Calculated properties

TmCsS₂ [P6₃/mmc, No. 194] / r2SCAN+rVV10 / volume of the unit cell 221.1 Å³ / number of atoms in the cell 8 / volume per atom 27.64 Å³
LiKS [P4/nmm, No. 129] / hybrid DFT (HSE06) / unit-cell volume 129.2 Å³ / number of formula units Z 2 / volume per atom 21.54 Å³